rocksalt tantalum carbide was studied in optB88-vdW, where its unit-cell volume (8 atoms) equals 90.01 Å³.